DFT results

Pb2SnTiO6 (space group Pm) by MACE-MPA-0 (machine-learned potential) => volume of the unit cell (10 atoms) 137.3 Å³, volume per atom 13.73 Å³
Mn2PtNiSb2 (space group P-62m) by PBEsol => cell volume V 301.6 Å³, number of formula units Z 3
Bi4Sc4Se8TeS3 (space group Pm) by PET-MAD-S 1.6+D3(BJ) (machine-learned potential) => unit-cell volume 521.7 Å³, number of formula units Z 1
Mg3PtGa3Ge2 (space group P-62m) by HISS => unit cell volume (9 atoms) 157.4 Å³
Ca2H3Br (space group P-3m1) by r2SCAN => cell volume V 89.99 Å³, number of formula units Z 1
Ti2WPd (space group P4/mmm) by r2SCAN => unit cell volume 62.84 Å³, number of formula units Z 1
barium titanate (space group C2/m) by r2SCAN+D3(BJ)-ATM => conventional cell volume 325.8 Å³, number of formula units Z 4
K2Au2SnS4 (space group P-1) by r2SCAN+rVV10 => unit cell volume (18 atoms) 475.0 Å³
LaBiTc2O10 (space group Pc) by r2SCANh => cell volume V (28 atoms) 449.7 Å³
Ta2MnFeRu4 (space group I4/mmm) by PBEsol => unit cell volume 227.0 Å³, number of formula units Z 2
TaAsO (space group C2/m) by SevenNet-l3i5 (machine-learned potential) => unit cell volume (Z = 8) 485.3 Å³
Zn2TeS (space group P-4m2) by PET-OMAD-S (machine-learned potential) => volume of the conventional unit cell (4 atoms) 93.49 Å³
BaPdNpS3 (space group P21/m) by r2SCAN => unit cell volume (12 atoms) 303.1 Å³
LiYbTe2 (space group R-3m) by BEEF-vdW => volume of the unit cell (hexagonal axes, Z = 3) 339.9 Å³
Hg2Zn2Se3S (space group C2) by r2SCAN+rVV10 => unit cell volume 393.1 Å³, number of formula units Z 2
tungsten triselenide (space group Imma) by HSE06 => cell volume V 364.1 Å³, number of formula units Z 4
LaCoIn5 (space group P4/mmm) by r2SCAN => conventional cell volume 164.0 Å³, number of atoms in the cell 7
PrTmF6 (space group Fm-3m) by PBE => unit cell volume 718.1 Å³, number of formula units Z 4, volume per atom 22.44 Å³
Be7O4N2 (space group P63/mmc) by r2SCAN+rVV10 => conventional cell volume (26 atoms) 178.1 Å³
MoIr2 (space group Cmcm) by r2SCAN+rVV10 => cell volume V 172.8 Å³, number of formula units Z 4
NbCoB2 (space group Pnma) by r2SCAN+rVV10 => unit-cell volume 151.0 Å³, number of atoms in the cell 16
In2AlAsSb2 (space group F222) by r2SCAN => unit-cell volume 591.4 Å³, number of atoms in the cell 24
PbGe2SeTe2 (space group I4/mmm) by MACE-MPA-0 (machine-learned potential) => unit cell volume (12 atoms) 339.1 Å³, volume per atom 28.26 Å³
cubic perovskite BaCrO3 by MS2 (remark: not the ground state) => unit cell volume (Z = 1) 59.65 Å³